## PtSi$_{2}$ (Fm-3m, No. 225)
OFR2 results
unit cell volume: 191.0 Å³
number of atoms in the cell: 12

## HfCl (R-3m, No. 166)
r2SCAN+rVV10 results
unit cell volume (hexagonal axes, Z = 6): 260.2 Å³